{"compound": "glassy InGaZnO4", "system": "Ni interstitial", "method": "HSE", "remark": "this method failed its lab check; a learned potential made the glass", "SD of the (+3/+2) level above EV over sites [eV]": 0.28}